Task: estimate the Boltzmann equation in r2SCAN, with Ba's mass set to 24 result for BaTe2O6 [No. 63] (temperature: 300, mass of: Ba, mass: 24.0).
Answer: share of the lattice thermal conductivity that is tunnelling between modes at 300 K by the Boltzmann equation in r2SCAN, with one element's mass changed 18.09 %, share of the heat-carrying phonons' scattering that is by four-phonon collisions at 300 K by the Boltzmann equation in r2SCAN, with one element's mass changed 17.8 %, free path beyond which half of the heat is carried at 300 K by the Boltzmann equation in r2SCAN, with one element's mass changed 6.0 nm, lattice thermal conductivity along a at 300 K by the Boltzmann equation in r2SCAN, with one element's mass changed 3.60 W/(m K), lattice thermal conductivity along b at 300 K by the Boltzmann equation in r2SCAN, with one element's mass changed 0.86 W/(m K) and lattice thermal conductivity along c at 300 K by the Boltzmann equation in r2SCAN, with one element's mass changed 2.69 W/(m K)

Q: What does HSE06 give for Nb on Zn's site in amorphous InGaZnO4 (mean over sites) (remark: this method missed its lab check; a learned potential made the glass; only 1 of 6 sites gave a value)?
A: The vertical level above valence band (charge +2 to +3) is 0.94 eV and the vertical level below conduction band (charge +2 to +3) is 1.84 eV.

Q: What does r2SCAN+rVV10 give for BaAgScTe3 [No. 63]?
A: The rms displacement along one axis at 298 K (Ag) is 0.138 Å, the rms displacement along one axis at 298 K (Ba) is 0.119 Å, the rms displacement along one axis at 298 K (Sc) is 0.113 Å and the rms displacement along one axis at 298 K (Te) is 0.107 Å.

Q: What does r2SCAN+rVV10 give for CsYSnBr6 [P312]?
A: The mean electron effective mass is 2.00 electron masses.

Task: estimate the r2SCAN with HSE06 band edges result for Eu on Zr's site in Zr3TiO8 [I-42m] (site 2a at 0 0 0, in the growth that favours it most).
Answer: formation energy with Fermi level at valence band top (charge 0) 2.51 eV, formation energy with Fermi level at valence band top (charge -1) 2.62 eV and formation energy with Fermi level at valence band top (charge -2) 6.28 eV

Task: estimate the r²SCAN result for Nb2CoOsSn2 [No. 122].
Answer: volume 19 Å³ per atom

Q: What does rev-vdW-DF2 give for Hf2ZrSe4Te2 [No. 164]?
A: The formation energy is -1.2 eV per atom.

Q: What does r²SCAN give for Ag3Au4Ga4 [No. 2]?
A: The volume is 17 Å³ per atom.